Simulation summary

| crystal | symmetry | method | result |
|---|---|---|---|
| tetragonal Ca2CdSnCl8 | P4mm | DFT (LDA) | volume of the conventional unit cell 306.8 Å³; number of atoms in the cell 12 |
| orthorhombic GeSiO4 | Cmmm | MACE-MPA-0 (machine-learned potential) | unit cell volume 106.4 Å³; number of atoms in the cell 12 |
| C9H9BrN2O4 | P-1 | r2SCAN+rVV10 | volume of the unit cell 514.5 Å³; number of formula units Z 2 |
| cubic LiRaN | P2_13 | r2SCAN+rVV10 | unit cell volume (Z = 4) 217.4 Å³ |
| tetragonal Y3AgZn2 | P4/mmm | DFT (PBEsol) | unit cell volume (6 atoms) 132.7 Å³ |
| stannite-type CuMn2InSe4 | I-42m | B3LYP | cell volume V (16 atoms) 422.4 Å³; volume per atom 26.40 Å³ |
| tetragonal Mg4Mn4Sn3Ge | I4mm | DFT (r2SCAN) | volume of the conventional unit cell (24 atoms) 489.3 Å³ |
| hexagonal lithium phosphide | P6_3/mmc | PBEsol+D3(BJ) | volume of the unit cell (Z = 2) 109.6 Å³ |
| rhombohedral Sr2Ir5Ga2 | R-3m | DFT (r2SCAN) | conventional cell volume (hexagonal axes) 976.9 Å³; number of formula units Z 6; volume per atom 18.09 Å³ |
| Sc2SbSe | P4/mmm | MS-B86bl | unit cell volume 93.28 Å³; number of atoms in the cell 4; volume per atom 23.32 Å³ |
| monoclinic TiVO4 | P2_1/m | hybrid DFT (HSE06) | unit cell volume 191.2 Å³; number of atoms in the cell 12 |
| cubic Hf4BC3 | Pm-3m | DFT (PBEsol) | volume of the conventional unit cell (Z = 1) 100.5 Å³ |